DFT results

We ran DFT-r2SCAN on Mg6GaSn (space group P4/mmm) and found that its E_hull is 48 meV/atom, its cohesion energy is 2.16 eV atom⁻¹, its density of states at the Fermi level is 0.35 per eV per atom, its bare Sommerfeld coefficient is 6.64 mJ/(mol K²), its density is 3.28 g/cc and its formation energy with SOC is -0.112 eV atom⁻¹.